DFT-PBEsol predicts that ZnK4P2 (space group #166) has an elastic stiffness c33 of 45.58 GPa, an elastic stiffness c44 of 5.19 GPa, a Hill-averaged Poisson ratio of 0.291, a longitudinal wave velocity of the polycrystalline aggregate of 3.874 km s⁻¹, a shear sound speed (polycrystalline) of 2.103 km s⁻¹ and an elastic-constant Debye temperature TD of 217.1 K.
DFT (LDA) predicts that BaPd2P2 (space group I4/mmm) has a lowest Γ-point phonon frequency excluding acoustic modes (imaginary reported as negative) of 57.67 cm-1.
r²SCAN with the coupling to phonons predicts that AlMo3Zr2 (space group #194) has a r2SCAN Sommerfeld coefficient of 17.87 mJ/(mol K²).
PBEsol on HSE06 bands + spin-orbit coupling predicts that zinc-blende ZnS (space group #216) (at a pressure of 5 GPa) has a directionally averaged electron mobility at room temperature of 494.1 cm² V⁻¹ s⁻¹ and a directionally averaged hole mobility at room temperature of 59.69 cm² V⁻¹ s⁻¹. In experiments on ZnS (cubic, -43m, F-43m), the electron mobility is 165 cm²/(V s) (300 K, undoped). In experiments on ZnS (cubic, F-43m) at ambient pressure, the hole mobility is 0.001 m²/(V s), or 10 cm²/(V s) (298 K).
DFT (r2SCAN) predicts that Os3TiHf9Si (space group #194) has a density of 13.83 g/cm3, an energy relative to the most stable decomposition products of 48 meV/atom, a cohesion energy of 6.96 eV per atom and a total DOS at the Fermi energy of 1.13 per eV per atom.
DFT (r2SCAN) predicts that Y3Ge4 (space group Cmcm) has a density of 5.97 g/cm3, an energy relative to the most stable decomposition products of -7 meV/atom, a cohesion energy of 4.85 eV per atom and a total DOS at the Fermi energy of 0.28 per eV per atom.
DFT (r2SCAN) gives Li7Zn5Ge3 (space group P3m1) a density of 4.58 g/cm3, an energy relative to the most stable decomposition products of 67 meV/atom, a cohesion energy of 2.28 eV per atom and a total DOS at the Fermi energy of 0.13 per eV per atom.
DFT (r2SCAN) predicts that YFe4B4 (space group P42/nmc) has an E_f of -0.26 eV per atom.